AgGa3As2Te2 [P-4m2]; r²SCAN; volume of the unit cell: 212.3 Å³; number of atoms in the cell: 8
hexagonal diamond Sn [P63/mmc, #194]; r²SCAN; volume of the unit cell (4 atoms): 141.5 Å³; volume per atom: 35.37 Å³
SrS3 [Aea2]; MACE-MPA-0 (machine-learned potential); volume of the unit cell: 420.2 Å³; number of atoms in the cell: 16
Al6AsP2Sb3 [Cm]; GGA-PBE; volume of the unit cell: 617.2 Å³; number of atoms in the cell: 24
BiNbO5 [P-1, #2]; r2SCAN+rVV10; volume of the unit cell: 966.0 Å³; number of formula units Z: 10
VNO2F6 [Cmmm]; r2SCAN+D3(BJ); volume of the unit cell (Z = 2): 239.6 Å³
FeOF [P-6m2, #187]; r2SCAN+U; volume of the unit cell (3 atoms): 36.96 Å³
Ca2LaIr [Cmcm, #63]; r²SCAN; volume of the unit cell (Z = 4): 507.3 Å³